DFT results

crystal & symmetry & system & theory & remark & result \\
\hline
PdAuNiSn & #156 & on the lattice of InAuNiSn & SCAN & - & DOS within ~0.2 eV of E_F 0.484 states/eV per atom; mean magnitude of the group velocity on the Fermi surface 4.847 10⁵ m/s \\
(010) Y2As4O9 surface & #2 & YO termination above AsO & r2SCAN meta-GGA & - & O surface-atom displacement along the outward normal, referenced to the slab center 0.22 Å; Y surface-atom displacement along the outward normal, referenced to the slab center -0.64 Å \\
ErSi/SiGe(001) interface & - & - & r2SCAN with HSE06 band edges & 4f levels left out & n-SBH 0.59 eV; p-SBH 0.44 eV \\
FeZn7 & Fm-3m & - & Meep, on r2SCAN & - & 193 nm extinction ratio as a wire-grid polarizer 5.7 dB; wire-grid transmittance T at λ = 193 nm 27 % \\
3C-SiC & - & B_C–Al_Si complex & HSE06 hybrid DFT & - & binding energy of the complex (Al_Si′ + B_C^{×} ⇌ (Al_Si-B_C)′, isolated defects minus complex) 0.33 eV; binding energy of the complex (Al_Si′ + B_C′ ⇌ (Al_Si-B_C)′′, isolated defects minus complex) -1.03 eV \\
Cmcm ZrTe5(010) on F-43m GaAs(111)B & - & - & r2SCAN+rVV10 & this method failed a lab check: work of separation & work of interfacial separation 0.317 J m-2 \\
K3AuS2 & R-3c & - & r2SCAN+rVV10 shifted to the HSE06 gap & - & direct-transition absorption onset at α = 1 × 10⁴ cm⁻¹ 3.99 eV; computed blueshift of the absorption onset from the bandgap 0.41 eV; direct-transition absorption onset at α = 10 × 10⁴ cm⁻¹ 4.34 eV; direct optical absorption coefficient α at λ = 589 nm 0.00 per μm; photovoltaic efficiency limit of a 0.5 μm film from direct optical transitions 0.1 % \\
LaZr2Rh2 & I4/mmm & - & r2SCAN meta-GGA & - & reflectance at 450 nm 49 %; reflectance at 550 nm 51 %; reflectance at 633 nm 53 %; reflectance at 650 nm 53 % \\
CsGd2CuS4 & Cmcm & - & r2SCAN+rVV10 & without scattering by spins & lattice thermal conductivity along the a axis at 300 K from the Boltzmann transport equation with r2SCAN 4.73 W/m-K; lattice contribution to the thermal conductivity along b at 300 K (Boltzmann transport, r2SCAN meta-GGA) 2.82 W/m-K; c-axis lattice thermal conductivity at 300 K from the Boltzmann transport equation with r2SCAN 2.91 W/m-K; Tr(κ_L)/3 of the isotopically pure material at 300 K (BTE, r2SCAN functional) 3.52 W/m-K; lattice thermal conductivity along the most conductive direction at 300 K (BTE, r2SCAN) 4.73 W/m-K \\
wurtz-stannite Cu2FeSiS4 & - & - & r2SCAN meta-GGA & - & 0 K compliance matrix element S11 9.89 1/TPa; 0 K compliance matrix element S22 10.6 1/TPa; 0 K compliance matrix element S33 7.51 1/TPa; 0 K compliance matrix element S12 -3.90 1/TPa; 0 K compliance matrix element S13 -1.92 1/TPa; 0 K compliance matrix element S23 -2.16 1/TPa \\
Sm2Mo3O12 & #15 & - & r2SCAN meta-GGA & - & nearest-neighbour bond length d(Mo–O) 1.74 Å; nearest-neighbour bond length d(Sm–O) 2.38 Å \\
rhombohedral perovskite LaAlO3 & - & Sr_La–F_O complex & HSE06 hybrid DFT & - & net spin magnetic moment m_s at defect charge +1 1 μB; net spin magnetic moment m_s at defect charge 0 0 μB \\